First-principles data

compound; space group; method; result
SrAg4Hg; P-6m2; LDA; "unit cell volume (Z = 1) 124.7 Å³; volume per atom 20.78 Å³"
K₂IrCl₂Br₄; C2/m, No. 12; GGA-PBEsol; "cell volume V 500.6 Å³; number of formula units Z 2"
PaTcTe₆SO₁₆(SO₄)₃; P1, No. 1; r2SCAN+rVV10; "unit cell volume (Z = 1) 562.0 Å³; volume per atom 14.05 Å³"
CsVO3; Pbcm; r²SCAN; unit cell volume (Z = 4) 388.2 Å³
Al2Se3; P3m1; PET-MAD-S 1.6+D3(BJ) (machine-learned potential); "unit cell volume 113.8 Å³; number of atoms in the cell 5; volume per atom 22.76 Å³"
In5CP2N2; C2/m; GGA-PBEsol; "unit cell volume (20 atoms) 318.3 Å³; volume per atom 15.91 Å³"
monoclinic silver monoxide; -; r²SCAN; unit cell volume (Z = 4) 108.2 Å³
C₃₀H₃₆Br₂N₂O₄; P1̄, No. 2; r2SCAN+D3(BJ); cell volume (74 atoms) 681.8 Å³
Rh4Cu; I4/m; GGA-PBEsol; "volume of the conventional unit cell 131.5 Å³; number of formula units Z 2"
La₈AgSn₂; C2/m, No. 12; r²SCAN; "unit-cell volume (22 atoms) 733.5 Å³; volume per atom 33.34 Å³"
Y₂Ru₂Al; P4/mbm, No. 127; r²SCAN; "conventional cell volume (10 atoms) 198.6 Å³; volume per atom 19.86 Å³"
Co₂BeSi; Fm3̄m, No. 225; r²SCAN; "unit cell volume 150.2 Å³; number of formula units Z 4"
Ra₂Cu₂O₃; C2/m, No. 12; r²SCAN; "unit-cell volume 317.4 Å³; number of formula units Z 2"
AgZn₂Ga₄; P1, No. 1; r²SCAN; "cell volume V (14 atoms) 245.1 Å³; volume per atom 17.51 Å³"
Ge₂C; Imm2, No. 44; LDA; "cell volume (12 atoms) 171.6 Å³; volume per atom 14.30 Å³"
Zr₂MnIr₂NiAl₂; P4̄m2, No. 115; HSE; "cell volume V (Z = 1) 119.4 Å³; volume per atom 14.92 Å³"
AgHgS; C2/m, No. 12; r2SCAN+rVV10; "volume of the unit cell (12 atoms) 276.4 Å³; volume per atom 23.03 Å³"
TaPtSi; P4/nmm, No. 129; GGA-PBE; volume of the conventional unit cell (6 atoms) 93.96 Å³
CdHgS₂; C2, No. 5; PET-OMat-S+D3(BJ) (machine-learned potential); "unit-cell volume 534.7 Å³; number of formula units Z 6"
NbIrGa; P6̄2m, No. 189; PET-OMat-S (machine-learned potential); unit-cell volume (Z = 3) 142.4 Å³
Rb₂Li₂TeSe; Imma, No. 74; LDA; "volume of the conventional unit cell 651.7 Å³; number of formula units Z 4"
RuMo₇S₁₆; Amm2, No. 38; r2SCAN+rVV10; volume of the unit cell (48 atoms) 868.8 Å³
Mg₂HfTiN₄; P2/m, No. 10; GGA-PBEsol; unit-cell volume (8 atoms) 83.31 Å³
TiPd₄; I4/m, No. 87; PET-OMAD-S (machine-learned potential); unit-cell volume (10 atoms) 145.5 Å³
NbRu₃Ge₂; P4/mmm, No. 123; MACE-MPA-0 (machine-learned potential); "volume of the unit cell 87.50 Å³; number of formula units Z 1"
zinc tin antimonide; Cm, No. 8; r²SCAN; conventional cell volume (8 atoms) 252.0 Å³
BaCu₂Si; P6₃/mmc, No. 194; PET-MAD-S 1.6 (machine-learned potential); "volume of the conventional unit cell (Z = 2) 170.0 Å³; volume per atom 21.25 Å³"
ordered NaSe₀.₅S₀.₅; P6₃mc, No. 186; LAK; cell volume (8 atoms) 187.6 Å³
ordered Sn₀.₅Si₀.₅O₂; P2₁, No. 4; GGA-PBE; "volume of the conventional unit cell (12 atoms) 198.7 Å³; volume per atom 16.56 Å³"
Cd₂In; I4/mmm, No. 139; GGA-PBEsol; "cell volume 137.9 Å³; number of formula units Z 2"
CsAsOF₄; P2₁/c, No. 14; r²SCAN; unit cell volume (Z = 4) 472.6 Å³
Ba₂TiTaO₆; P4/mmm, No. 123; GGA-PBE; cell volume V (Z = 1) 136.1 Å³